Simulation summary

compound; symmetry; case; method; remark; result
tetragonal BeGeSb2; No. 122; 300 K; r²SCAN+rVV10; -; "Λ_median of heat-carrying phonons 460 nm; median velocity of the phonons responsible for heat conduction 2.3 km s⁻¹; median relaxation time τ of the heat carriers 190 ps"
trigonal CdZnTe2; No. 156; -; r²SCAN and r²SCAN+rVV10; -; "largest electro-optic tensor element r_ij 5.74 pm/V; largest EO figure of merit n³r 123 pm/V; largest n³r divided by the dielectric constant along the field 11.7 pm/V"
orthorhombic Ni(IO3)2·2H2O; No. 61; -; r²SCAN+rVV10; -; electron band mass 0.66 mₑ
monoclinic MnFeF5; No. 15; -; r²SCAN+U shifted to the HSE06 gap; -; "static refractive index n(0) 1.61; electronic dielectric constant 2.60; index of refraction n for 589 nm light 1.68; long-wavelength birefringence 0.155; optical birefringence at 589 nm 0.196; optical absorption edge at 1 μm⁻¹ (direct transitions only) 2.79 eV"
rocksalt vanadium monoxide; No. 225; -; revPBE; in its own antiferromagnetic order; net magnetic moment μ 0.0 μB/atom
orthorhombic BaAl4O7; No. 62; -; DFT-r2SCAN; -; "electron Fröhlich coupling constant 3.84; electron polaron binding energy 156 meV; electron polaron mass 1.0 mₑ; Frohlich coupling strength for holes 19.5; mean LO phonon frequency ω_LO 38 meV"
rhombohedral MgSb2Te4; No. 166; temperature: 300, bands: hse06, carriers: electrons, doping: 19; r²SCAN's bands fitted to HSE06's (with spin-orbit coupling); -; HSE06+SOC band gap of the bands used 0.49 eV
cubic RbH(110) deposited on orthorhombic InS(101); -; -; r²SCAN+rVV10 with HSE06 band edges; -; "valence band lineup (RbH measured from InS) -1.10 eV; conduction band lineup (RbH measured from InS) 0.915 eV"